Compound & Space group & System & Theory & Remark & Result \\
\hline
triclinic Zr$_2$AgNaF$_{11}$ & P$\bar{1}$, no. 2 & - & r²SCAN & - & electron density-of-states effective mass 7.7 mₑ; CB effective density of states at room temperature 5.4e+20 per cm³; gap to the next-higher conduction band in the same spin channel 4.20 eV; energy of the opposite-spin conduction band minimum above the CBM 4.28 eV; effective mass of a hole (m*$_h$) 16 mₑ; hole DOS effective mass 14 mₑ \\
orthorhombic Zn$_4$Zr & Imma, no. 74 & - & r²SCAN & - & optical dielectric constant (real part, 633 nm) -2.9; dielectric loss factor ε″ at 633 nm wavelength 21 \\
BaAg2PdF6 & C2/m & O on F's site, site 8j at 0.08 0.26 0.37 & HSE & - & (0/+1) defect level above the top of the valence band 0.35 eV; (0/+1) defect level below the bottom of the conduction band 2.94 eV; (−1/0) defect level above the top of the valence band 1.55 eV; (−1/0) defect level below the bottom of the conduction band 1.74 eV \\
monoclinic Zn$_5$SnS$_3$TeSe$_2$ & Cm, no. 8 & - & GGA-PBEsol & - & computed energy gap 0.92 eV \\
trigonal CdMnSe$_2$ & P$\bar{3}$m1, no. 164 & 1/1 SL & WC & - & highest spin magnetic moment among all atomic sites 4.074 Bohr magnetons \\
La6NiGa2 & P-62m & - & r²SCAN & - & closest La–Ni contact distance 2.86 Å; closest La–Ga contact distance 3.28 Å \\
tetragonal CuPd$_3$Sc$_4$ & P4/mmm, no. 123 & - & r²SCAN & - & average energy of a set of vacancies 1.26 eV \\
cubic Rh$_2$Ti$_4$N & Fd$\bar{3}$m, no. 227 & - & r²SCAN & - & Bader partial charge averaged over Ti sites 1.42 e; Bader partial charge averaged over Rh sites -1.92 e; Bader partial charge averaged over N sites -1.84 e \\
trigonal Cr$_2$TiSiC$_4$ & P3m1, no. 156 & - & SevenNet-0 (machine-learned potential) & doubtful: it relaxed to a cell whose proportions differ from the given one's by over 8%; without LO-TO splitting & ω$_{max}$(Γ) 851 1/cm \\
monoclinic NbSrNa$_5$P$_4$ & Cc, no. 9 & - & r²SCAN & - & heat of formation -0.77 eV/atom \\
tetragonal Zn$_2$CdMgO$_4$ & I$\bar{4}$, no. 82 & As$_{O}$ center, 1-in-16 replacement & r²SCAN & - & substitution energy E$_{sub}$ 5.36 eV \\
monoclinic SrSnP$_2$O$_8$ & C2/c, no. 15 & temperature: 300 K & r²SCAN & - & κ$_{ph}$ 2.9 W/(m·K); κ$_L$ (isotopically pure) 2.9 W/(m·K); κ$_L$ at 100 nm grain size 2.2 W/(m·K); lattice thermal diffusivity α$_L$ 1.4 mm²/s; isochoric volumetric heat capacity 2.06 MJ/(m³ K); heat-capacity-weighted anharmonic phonon linewidth as a percentage of frequency 2.3 \\
rhombohedral La$_2$OSeF$_2$ & R$\bar{3}$m, no. 166 & F$_{Se}$ center, optimal growth conditions for forming the defect & r2SCAN with HSE06 band edges & further charges may be stable & formation energy (charge +1, Fermi level at VBM) -1.53 eV \\
monoclinic Mn$_5$NiCl$_{12}$ & C2/m, no. 12 & - & r2SCAN+U+rVV10 & - & Curie-Weiss temperature θ$_{CW}$ -0.69 K \\
tetragonal ZnNi$_5$Se & P4/mmm, no. 123 & - & r²SCAN & - & V$_{zz}$(Zn) -0.99 ×10²¹ V/m²; EFG asymmetry parameter η at the Zn site 0.00; Zn quadrupolar coupling constant C$_Q$ (absolute value) 2.92 MHz; Zn NQR frequency ν$_{NQR}$ (highest line) 0.877 MHz; V$_{zz}$(Se) 2.90 ×10²¹ V/m²; EFG asymmetry parameter η at the Se site 0.00 \\
CuZrTiSe4 & Imma & - & r2SCAN + spin-orbit coupling & - & spin magnetisation 0.07 T \\